Calculations on Sr3MgO in No. 221 with vdW-DF yield a conventional cell volume of 151.6 Å³ and a number of formula units Z of 1.

With HSE06, we obtain for Sc3Pd2Hg in No. 123 a conventional cell volume (6 atoms) of 114.9 Å³.

With PBEsol, we obtain for monoclinic scandium oxide a conventional cell volume of 327.1 Å³ and a number of formula units Z of 6.

With r²SCAN, we obtain for Al2Sn3F12 in No. 161 a conventional cell volume (hexagonal axes) of 3089 Å³, a number of atoms in the cell of 204 and a volume per atom of 15.14 Å³.

Calculations on ordered MgSb1.5As0.5 in No. 5 with r²SCAN yield a unit cell volume (12 atoms) of 352.2 Å³.

Calculations on ZrSiSb2 in Pm with r²SCAN yield a volume of the conventional unit cell of 89.92 Å³, a number of atoms in the cell of 4 and a volume per atom of 22.48 Å³.

With r²SCAN, we obtain for Ni2AgAl3 in No. 156 a unit cell volume of 82.75 Å³, a number of formula units Z of 1 and a volume per atom of 13.79 Å³.

With PBE, we obtain for VWN2 in No. 123 a volume of the unit cell of 38.69 Å³ and a number of atoms in the cell of 4.

With mBEEF, we obtain for rammelsbergite (nickel diarsenide) a volume of the conventional unit cell (Z = 2) of 94.86 Å³ and a volume per atom of 15.81 Å³.

Calculations on monoclinic molybdenum dioxide in No. 14 with BLYP yield a unit cell volume of 138.1 Å³ and a number of atoms in the cell of 12.

Calculations on ZnNiSi2O6 in No. 15 with r²SCAN yield a conventional cell volume (40 atoms) of 428.8 Å³.

Calculations on Pt3PdGe2Si2 in Pm with PBEsol yield a cell volume (Z = 1) of 123.5 Å³.

Calculations on LiCr2O4 in No. 91 with r2SCAN+U yield a volume of the unit cell of 271.6 Å³ and a number of formula units Z of 4.

With r2SCAN+rVV10, we obtain for SiSe2 in P21/c a volume of the unit cell (48 atoms) of 1356 Å³.

With PBE, we obtain for nitinol in No. 129 a cell volume V of 54.87 Å³ and a number of atoms in the cell of 4.

With PET-OMat-S (machine-learned potential), we obtain for neodymium cuprate in No. 139 a unit-cell volume of 194.6 Å³, a number of atoms in the cell of 14 and a volume per atom of 13.90 Å³.

With rSCAN, we obtain for KLiTe in No. 129 a volume of the conventional unit cell of 180.8 Å³ and a number of formula units Z of 2.

With PBE+D3(BJ), we obtain for CaCdF4 in No. 59 a cell volume of 162.9 Å³ and a number of atoms in the cell of 12.

Calculations on ZrTa2Fe in No. 123 with LDA yield a unit cell volume of 65.59 Å³ and a number of formula units Z of 1.

Calculations on Li6Co3I14 in P-1 with r2SCAN+rVV10 yield a unit-cell volume (23 atoms) of 672.8 Å³.

Calculations on HfSn2S6 in No. 148 with r2SCAN+rVV10 yield a cell volume V (hexagonal axes) of 622.1 Å³ and a number of atoms in the cell of 27.

With r²SCAN, we obtain for Li24CuZn7P4 in No. 156 a volume of the unit cell of 498.2 Å³ and a number of formula units Z of 1.

Calculations on Ag2Al in No. 225 with HSE06 yield a cell volume V of 231.7 Å³ and a number of formula units Z of 4.

Calculations on Sc2TaVO8 in No. 82 with PBEsol yield a unit cell volume of 253.0 Å³, a number of atoms in the cell of 24 and a volume per atom of 10.54 Å³.